DFT results

Within r2SCAN with HSE06 band edges, Tb on the Sr site (TbSr) in monoclinic strontium metaniobate (in the growth that favours it most) (remark: further charges may be stable) is found to have a ΔEf(q = +1) with the Fermi energy at the VBM of -3.69 eV.
Within r2SCAN with HSE06 band edges, S on the F site (SF) in Ba₂Y(CO₃)₂F₃ (Pbcn, #60) (site 8d at 0.09 0.15 0.58, in the growth that favours it most) (remark: further charges may be stable) is found to have a ΔEf(q = 0) with the Fermi energy at the VBM of 2.41 eV and a ΔEf(q = -1) with the Fermi energy at the VBM of 5.15 eV.
Within r2SCAN with HSE06 band edges, O on the Te site (OTe) in IrSbTe (P2₁3, #198) (in the growth that favours it most) is found to have a ΔEf(q = 0) with the Fermi energy at the VBM of 2.36 eV.
Interstitial K (Kᵢ) in K₂HfH₆ (P6̄2m, #189) (in equilibrium with the phases into which the crystal would decompose) was studied in r2SCAN with HSE06 band edges, where its ΔEf(q = +1) with the Fermi energy at the VBM equals -0.10 eV, its ΔEf(q = 0) with the Fermi energy at the VBM equals 3.80 eV and its ΔEf(q = -1) with the Fermi energy at the VBM equals 9.23 eV.
Within r2SCAN+rVV10 with HSE06 band edges, an interstitial H atom (Hᵢ) in TaI₂Cl₃ (P1̄, #2) (in the growth that favours it most) is found to have a ΔEf(q = +1) with the Fermi energy at the VBM of 0.06 eV, a ΔEf(q = 0) with the Fermi energy at the VBM of 1.52 eV and a ΔEf(q = -1) with the Fermi energy at the VBM of 3.66 eV.
Sb on the Sn site (SbSn) in Zr₃Sn₂Se₈ (C2/m, #12) (in the growth that favours it most) was studied in r2SCAN+rVV10 with HSE06 band edges, where its ΔEf(q = +1) with the Fermi energy at the VBM equals -0.03 eV and its ΔEf(q = 0) with the Fermi energy at the VBM equals 0.85 eV.
Within r2SCAN with HSE06 band edges, Al on the Be site (AlBe) in Cd₄BeS₅ (I4̄, #82) (in the growth that favours it most) is found to have a ΔEf(q = +1) with the Fermi energy at the VBM of -2.20 eV and a ΔEf(q = 0) with the Fermi energy at the VBM of 0.36 eV.
Within r2SCAN with HSE06 band edges, As vacancy in IrAs3 (Im-3) (in the growth that favours it most) (remark: further charges may be stable) is found to have a ΔEf(q = -1) with the Fermi energy at the VBM of 3.49 eV and a ΔEf(q = -2) with the Fermi energy at the VBM of 3.67 eV.
Within r2SCAN with HSE06 band edges, interstitial N (Nᵢ) in InAlN₂ (Pmc2₁, #26) (in equilibrium with the phases into which the crystal would decompose) (remark: further charges may be stable) is found to have a ΔEf(q = +2) with the Fermi energy at the VBM of 1.20 eV, a ΔEf(q = +1) with the Fermi energy at the VBM of 1.71 eV, a ΔEf(q = 0) with the Fermi energy at the VBM of 3.55 eV and a ΔEf(q = -1) with the Fermi energy at the VBM of 5.94 eV.
Within r2SCAN with HSE06 band edges, interstitial Hf (Hfᵢ) in Hf₃O₃N₂ (Cm, #8) (in the growth that favours it most) is found to have a ΔEf(q = +4) with the Fermi energy at the VBM of -6.29 eV, a ΔEf(q = +3) with the Fermi energy at the VBM of -3.70 eV and a ΔEf(q = -1) with the Fermi energy at the VBM of 8.63 eV.
Within r2SCAN with HSE06 band edges, C on P's site in Mg2Si2AsP3 (C2) (site 2b at 0 0.72 0.5, in the growth that favours it most) is found to have a ΔEf(q = 0) with the Fermi energy at the VBM of 3.02 eV and a ΔEf(q = -1) with the Fermi energy at the VBM of 3.12 eV.
Within r2SCAN with HSE06 band edges, a vacancy on the Na sublattice (VNa) in beta-sodium gallate (in the growth that favours it most) (remark: further charges may be stable) is found to have a ΔEf(q = +2) with the Fermi energy at the VBM of 2.38 eV, a ΔEf(q = 0) with the Fermi energy at the VBM of 1.99 eV and a ΔEf(q = -1) with the Fermi energy at the VBM of 3.75 eV.
Sr on the Si site (SrSi) in 4H-silicon carbide (site 2a at 0 0 0, in the growth that favours it most) was studied in r2SCAN with HSE06 band edges (remark: further charges may be stable), where its ΔEf(q = +1) with the Fermi energy at the VBM equals 6.38 eV, its ΔEf(q = 0) with the Fermi energy at the VBM equals 7.39 eV, its ΔEf(q = -1) with the Fermi energy at the VBM equals 8.84 eV and its ΔEf(q = -2) with the Fermi energy at the VBM equals 10.78 eV.
Within r2SCAN with HSE06 band edges, O on the N site (ON) in Sm₂O₂(CN₂) (P3̄m1, #164) (in the growth that favours it most) is found to have a ΔEf(q = 0) with the Fermi energy at the VBM of 3.08 eV, a ΔEf(q = -1) with the Fermi energy at the VBM of 5.83 eV, a ΔEf(q = -2) with the Fermi energy at the VBM of 10.94 eV and a ΔEf(q = -3) with the Fermi energy at the VBM of 16.22 eV.
A vacancy on the Zn sublattice (VZn) in BaLa₂ZnS₅ (I4/mcm, #140) (in the growth that favours it most) was studied in r2SCAN with HSE06 band edges, where its ΔEf(q = +2) with the Fermi energy at the VBM equals 0.11 eV, its ΔEf(q = +1) with the Fermi energy at the VBM equals 0.95 eV, its ΔEf(q = 0) with the Fermi energy at the VBM equals 1.23 eV and its ΔEf(q = -2) with the Fermi energy at the VBM equals 2.89 eV.
A vacancy on the O sublattice (VO) in tritin tetroxide (P2₁/c, #14) (site 4e at 0.23 0.68 0.5, in the growth that favours it most) was studied in r2SCAN+rVV10 with HSE06 band edges (remark: further charges may be stable), where its ΔEf(q = +2) with the Fermi energy at the VBM equals -0.10 eV, its ΔEf(q = +1) with the Fermi energy at the VBM equals 0.65 eV, its ΔEf(q = 0) with the Fermi energy at the VBM equals 1.49 eV, its ΔEf(q = -1) with the Fermi energy at the VBM equals 3.63 eV and its ΔEf(q = -2) with the Fermi energy at the VBM equals 6.25 eV.
An interstitial Mo atom (Moᵢ) in alpha-alumina (R3̄c, #167) (in the growth that favours it most) was studied in r2SCAN with HSE06 band edges, where its ΔEf(q = +1) with the Fermi energy at the VBM equals 6.05 eV, its ΔEf(q = 0) with the Fermi energy at the VBM equals 12.13 eV and its ΔEf(q = -2) with the Fermi energy at the VBM equals 27.16 eV.
A vacancy on the O sublattice (VO) in La₂MgGeO₆ (R3̄, #148) (in the growth that favours it most) was studied in r2SCAN with HSE06 band edges, where its ΔEf(q = +2) with the Fermi energy at the VBM equals -4.41 eV, its ΔEf(q = +1) with the Fermi energy at the VBM equals -1.04 eV, its ΔEf(q = 0) with the Fermi energy at the VBM equals 2.23 eV and its ΔEf(q = -1) with the Fermi energy at the VBM equals 7.71 eV.
Mg on the Hg site (MgHg) in Mg₂HgS₃ (Fdd2, #43) (in the growth that favours it most) was studied in r2SCAN with HSE06 band edges, where its ΔEf(q = +2) with the Fermi energy at the VBM equals -0.09 eV, its ΔEf(q = +1) with the Fermi energy at the VBM equals -0.14 eV and its ΔEf(q = 0) with the Fermi energy at the VBM equals -0.04 eV.
Within r2SCAN+rVV10 with HSE06 band edges, interstitial H in CaTe2 (Pa-3) (in the growth that favours it most) (remark: further charges may be stable) is found to have a ΔEf(q = +1) with the Fermi energy at the VBM of 0.70 eV, a ΔEf(q = 0) with the Fermi energy at the VBM of 1.87 eV and a ΔEf(q = -1) with the Fermi energy at the VBM of 3.01 eV.
A vacancy on the O sublattice (VO) in InTa(PO₄)₂(SO₄) (Cc, #9) (site 4a at 0.44 0.45 0.36, in the growth that favours it most) was studied in r2SCAN with HSE06 band edges (remark: further charges may be stable), where its ΔEf(q = +2) with the Fermi energy at the VBM equals -3.71 eV, its ΔEf(q = +1) with the Fermi energy at the VBM equals 0.17 eV and its ΔEf(q = 0) with the Fermi energy at the VBM equals 2.32 eV.
Mg on Li's site in Li2MgSi (P-43m) (site 3d at 0.5 0 0, in the growth that favours it most) was studied in r2SCAN with HSE06 band edges, where its ΔEf(q = +1) with the Fermi energy at the VBM equals 0.01 eV and its ΔEf(q = 0) with the Fermi energy at the VBM equals 0.49 eV.
Tb on the Li site (TbLi) in LiGaW₂O₈ (P2/c, #13) (in the growth that favours it most) was studied in r2SCAN with HSE06 band edges, where its ΔEf(q = +2) with the Fermi energy at the VBM equals -5.77 eV, its ΔEf(q = +1) with the Fermi energy at the VBM equals -2.17 eV and its ΔEf(q = 0) with the Fermi energy at the VBM equals 2.07 eV.
An interstitial H atom (Hᵢ) in Ge(TeO₃)₂ (P2₁/c, #14) (in the growth that favours it most) was studied in r2SCAN with HSE06 band edges, where its ΔEf(q = +1) with the Fermi energy at the VBM equals -1.88 eV, its ΔEf(q = 0) with the Fermi energy at the VBM equals 1.73 eV and its ΔEf(q = -1) with the Fermi energy at the VBM equals 5.65 eV.